Computed values

* In4(P2S6)3 (P21/c): vdW-DF3-opt2 unit cell volume (56 atoms) 1247 Å³
* La2TeO6 (lanthanum orthotellurate) (R-3): PBE (remark: doubtful) unit cell volume (hexagonal axes, Z = 3) 411.4 Å³
* La2YLuPSbBi2 (Pm): r2SCAN unit cell volume 249.0 Å³, number of atoms in the cell 8, volume per atom 31.12 Å³
* Si3C (Imm2): CHGNet 0.3.0 (machine-learned potential) unit cell volume 234.6 Å³, number of atoms in the cell 16
* La2YCu3O6 (C2/m): PBE+U unit cell volume (Z = 2) 422.0 Å³
* GdPd3B (Pm-3m): PBEsol unit cell volume (5 atoms) 78.18 Å³
* Zn2SiO4 (zinc orthosilicate) (Pnma): r2SCAN unit cell volume (28 atoms) 295.7 Å³
* NaIBr2 (P63/mmc): r2SCAN unit cell volume (Z = 2) 297.7 Å³, volume per atom 37.22 Å³
* Nb3Pt2 (P63/mmc): r2SCAN unit cell volume 193.3 Å³, number of formula units Z 2, volume per atom 19.33 Å³
* ReTcO6 (Fm-3m): r2SCAN unit cell volume 418.6 Å³, number of formula units Z 4, volume per atom 13.08 Å³
* Ti4C3Si (P63/mmc): r2SCAN unit cell volume (Z = 2) 184.8 Å³
* Fr3Am2Cl8 (P-1): r2SCAN+rVV10 unit cell volume (Z = 1) 469.8 Å³